compound & space group & method & result \\
\hline
Rh2CoAl & P4/mmm & r2SCAN & distance to the convex hull 50 meV/atom; cohesion energy 5.35 eV atom⁻¹; density of states at the Fermi level 0.55 per eV per atom; unrenormalized Sommerfeld coefficient γ0 5.16 mJ/(mol K²); calculated density 9.30 g/cm3 \\
ScIn2S4 & Imma & r2SCAN & phonon entropy at 50 K 28.0 J/(mol K); phonon entropy at 100 K 79.8 J/(mol K); phonon entropy at 200 K 170.1 J/(mol K); phonon entropy at 298 K 232.4 J/(mol K); phonon entropy at 600 K 350.0 J/(mol K); phonon entropy at 1000 K 438.2 J/(mol K) \\